Calculated properties

r2SCAN predicts that KLuCuS3 (Cmcm) has a formation energy relative to the convex hull of 67 meV per atom, a cohesive energy E$_{c}$ of 4.45 eV per atom, a DOS at the Fermi level of 0.56 per eV per atom, a bare electronic specific heat coefficient γ of 7.86 mJ/(mol K²) and a mass density of 4.52 g cm⁻³.
r2SCAN gives KAu4Sn6 (Fddd) a formation energy relative to the convex hull of 0.0 meV per atom, a cohesive energy E$_{c}$ of 3.31 eV per atom, a DOS at the Fermi level of 0.29 per eV per atom, a bare electronic specific heat coefficient γ of 7.4 mJ/(mol K²), a mass density of 9.41 g cm⁻³ and a formation enthalpy with spin-orbit coupling of -0.222 eV per atom.
r2SCAN predicts that orthorhombic Ti$_{5}$Nb (Amm2) has a formation energy relative to the convex hull of 66 meV per atom, a cohesive energy E$_{c}$ of 4.91 eV per atom, a DOS at the Fermi level of 1.06 per eV per atom, a bare electronic specific heat coefficient γ of 15.00 mJ/(mol K²) and a mass density of 5.24 g cm⁻³.
r2SCAN predicts that Ti3Ir2Zn (P-3m1) has a formation energy relative to the convex hull of 48 meV per atom, a cohesive energy E$_{c}$ of 5.66 eV per atom, a DOS at the Fermi level of 0.83 per eV per atom, a bare electronic specific heat coefficient γ of 11.70 mJ/(mol K²), a mass density of 10.84 g cm⁻³ and a formation enthalpy with spin-orbit coupling of -0.694 eV per atom.